{"formula": "tetragonal Cu3PS4", "sg": "#121", "xc": "r2SCAN+rVV10", "unit cell volume [Å³]": 271.2, "number of formula units Z": 2, "volume per atom [Å³]": 16.95}
{"formula": "SnIn2", "sg": "Fm-3m", "xc": "MS2", "cell volume [Å³]": 358.3, "number of atoms in the cell": 12}
{"formula": "trigonal SrNi2Sb2", "sg": "#164", "xc": "PET-OMat-S (machine-learned potential)", "unit cell volume (5 atoms) [Å³]": 119.0}
{"formula": "YbAg8", "sg": "I4/mmm", "xc": "DFT (r2SCAN)", "unit cell volume (18 atoms) [Å³]": 333.0}
{"formula": "cubic WCo", "sg": "#221", "xc": "DFT (LDA)", "remark": "not the ground state; doubtful", "unit-cell volume [Å³]": 25.20, "number of formula units Z": 1, "volume per atom [Å³]": 12.60}
{"formula": "trigonal RuCoPt2Al6", "sg": "#156", "xc": "DFT (r2SCAN)", "unit-cell volume (10 atoms) [Å³]": 151.5, "volume per atom [Å³]": 15.15}
{"formula": "Rb2ZnGe", "sg": "Cmcm", "xc": "PET-OMAD-S+D3(BJ) (machine-learned potential)", "conventional cell volume [Å³]": 498.0, "number of formula units Z": 4, "volume per atom [Å³]": 31.13}
{"formula": "orthorhombic NbVMo4", "sg": "#65", "xc": "DFT (PBEsol)", "conventional cell volume (Z = 2) [Å³]": 182.9, "volume per atom [Å³]": 15.24}
{"formula": "cubic Ba2CrAmO6", "sg": "#225", "xc": "r2SCAN+U", "cell volume (Z = 4) [Å³]": 565.6}
{"formula": "orthorhombic KMg2F5", "sg": "#71", "xc": "DFT (r2SCAN)", "cell volume V [Å³]": 183.4, "number of formula units Z": 2}
{"formula": "hexagonal Zr3NiAuCuAl3", "sg": "#174", "xc": "PET-OMat-S (machine-learned potential)", "unit cell volume [Å³]": 154.7, "number of atoms in the cell": 9}
{"formula": "rhombohedral LaNd3Zr4O14", "sg": "#166", "xc": "DFT (PBEsol)", "volume of the conventional unit cell (hexagonal axes, 66 atoms) [Å³]": 901.5}
{"formula": "BaTiV2O8", "sg": "C2/m", "xc": "DFT (r2SCAN)", "volume of the conventional unit cell [Å³]": 368.2, "number of formula units Z": 2}
{"formula": "hexagonal LaRhGa", "sg": "#189", "xc": "MACE-MPA-0 (machine-learned potential)", "unit cell volume [Å³]": 189.4, "number of atoms in the cell": 9}
{"formula": "monoclinic PbS", "sg": "#11", "xc": "DFT (r2SCAN)", "unit cell volume (20 atoms) [Å³]": 927.0, "volume per atom [Å³]": 46.35}
{"formula": "hexagonal DyZnAl", "sg": "#189", "xc": "SevenNet-l3i5 (machine-learned potential)", "volume of the unit cell (Z = 3) [Å³]": 182.8}
{"formula": "monoclinic YLu3B4", "sg": "#8", "xc": "r2SCAN+D3(BJ)", "unit cell volume (16 atoms) [Å³]": 267.7, "volume per atom [Å³]": 16.73}
{"formula": "monoclinic CuAu5", "sg": "#12", "xc": "DFT (PBEsol)", "unit-cell volume [Å³]": 193.7, "number of atoms in the cell": 12}
{"formula": "B2 CoFe", "sg": "Pm-3m", "xc": "RPBE", "unit cell volume [Å³]": 23.67, "number of atoms in the cell": 2}
{"formula": "CaSnN2", "sg": "R-3m", "xc": "r2SCAN+rVV10", "unit cell volume (hexagonal axes, Z = 3) [Å³]": 155.5}
{"formula": "tetragonal ThCd2Pb", "sg": "#123", "xc": "DFT (r2SCAN)", "cell volume V [Å³]": 106.7, "number of formula units Z": 1, "volume per atom [Å³]": 26.67}
{"formula": "Ag4Al", "sg": "Immm", "xc": "EAM (force field)", "volume of the unit cell [Å³]": 169.1, "number of formula units Z": 2}
{"formula": "tetragonal Al3PAs2", "sg": "#119", "xc": "hybrid DFT (HSE06)", "unit-cell volume (12 atoms) [Å³]": 264.3, "volume per atom [Å³]": 22.02}
{"formula": "hexagonal Si3C2Ge", "sg": "#186", "xc": "DFT (r2SCAN)", "cell volume V (12 atoms) [Å³]": 156.8, "volume per atom [Å³]": 13.07}